When Sr2Dy2CuAuTe3Se3 (space group P21/m) (temperature: 300) is calculated with r2SCAN+rVV10, the max. principal κ_L (300 K, BTE, r2SCAN) is 0.84 W/mK, the κ_L (avg., isotopically pure, 300 K, r2SCAN-BTE) is 0.59 W/mK, the fractional four-phonon contribution to the inverse lifetime of heat-carrying phonons at 300 K from Boltzmann transport theory at the r2SCAN level is 20.0 %, the mean free path above which phonons carry half of the heat at 300 K (Boltzmann transport, r²SCAN) is 4.2 nm, the lattice thermal conductivity along the a axis at 300 K from the Boltzmann transport equation with r2SCAN is 0.54 W/mK and the component of the lattice thermal conductivity tensor along b at 300 K (DFT-r2SCAN, BTE) is 0.84 W/mK.
When Cu1 Lu1 O2 (space group R-3m) is calculated with r2SCAN meta-GGA, the max. principal κ_L (300 K, BTE, r2SCAN) is 21.86 W/mK.
We ran r2SCAN meta-GGA on Al1 Li1 Se2 (space group I-42d) and found that its max. principal κ_L (300 K, BTE, r2SCAN) is 14.95 W/mK.
We ran r2SCAN meta-GGA on Dy1 Li3 P2 (space group P-3m1) and found that its max. principal κ_L (300 K, BTE, r2SCAN) is 4.59 W/mK.
When LiNbO3-type MgTiO3 (space group R3c) is calculated with r2SCAN meta-GGA, the max. principal κ_L (300 K, BTE, r2SCAN) is 12.62 W/mK.
We ran r2SCAN+rVV10 on In2 P2 Sr1 (space group P6_3/mmc) and found that its max. principal κ_L (300 K, BTE, r2SCAN) is 8.81 W/mK.
When ordered K0.5Na1.5CaSiS4 (space group P2) (temperature: 300) is calculated with r2SCAN meta-GGA, the max. principal κ_L (300 K, BTE, r2SCAN) is 1.03 W/mK, the κ_L (avg., isotopically pure, 300 K, r2SCAN-BTE) is 0.80 W/mK, the fractional four-phonon contribution to the inverse lifetime of heat-carrying phonons at 300 K from Boltzmann transport theory at the r2SCAN level is 26.6 %, the mean free path above which phonons carry half of the heat at 300 K (Boltzmann transport, r²SCAN) is 5.7 nm, the lattice thermal conductivity along the a axis at 300 K from the Boltzmann transport equation with r2SCAN is 1.03 W/mK and the component of the lattice thermal conductivity tensor along b at 300 K (DFT-r2SCAN, BTE) is 0.48 W/mK.
We ran r2SCAN+rVV10 on Be1 O4 Se1 (space group C222_1) and found that its max. principal κ_L (300 K, BTE, r2SCAN) is 8.74 W/mK.
We ran r2SCAN meta-GGA on Be2 Co1 Ga1 Lu2 O8 (space group P2_1/c) (temperature: 300) and found that its max. principal κ_L (300 K, BTE, r2SCAN) is 12.81 W/mK, its κ_L (avg., isotopically pure, 300 K, r2SCAN-BTE) is 11.38 W/mK, its fractional four-phonon contribution to the inverse lifetime of heat-carrying phonons at 300 K from Boltzmann transport theory at the r2SCAN level is 3.0 %, its mean free path above which phonons carry half of the heat at 300 K (Boltzmann transport, r²SCAN) is 100.2 nm, its lattice thermal conductivity along the a axis at 300 K from the Boltzmann transport equation with r2SCAN is 12.80 W/mK and its component of the lattice thermal conductivity tensor along b at 300 K (DFT-r2SCAN, BTE) is 12.34 W/mK.
When In4 S4 Sn1 (space group Pa-3) is calculated with r2SCAN meta-GGA, the max. principal κ_L (300 K, BTE, r2SCAN) is 4.37 W/mK.
When keutschite (AgCu2AsS4) is calculated with r2SCAN meta-GGA, the max. principal κ_L (300 K, BTE, r2SCAN) is 1.34 W/mK.
We ran r2SCAN meta-GGA on Ba2 O7 Sr1 Ti2 (space group Fmm2) (temperature: 300) and found that its max. principal κ_L (300 K, BTE, r2SCAN) is 4.94 W/mK, its κ_L (avg., isotopically pure, 300 K, r2SCAN-BTE) is 3.99 W/mK, its fractional four-phonon contribution to the inverse lifetime of heat-carrying phonons at 300 K from Boltzmann transport theory at the r2SCAN level is 7.3 %, its mean free path above which phonons carry half of the heat at 300 K (Boltzmann transport, r²SCAN) is 10.5 nm, its lattice thermal conductivity along the a axis at 300 K from the Boltzmann transport equation with r2SCAN is 4.94 W/mK and its component of the lattice thermal conductivity tensor along b at 300 K (DFT-r2SCAN, BTE) is 2.26 W/mK.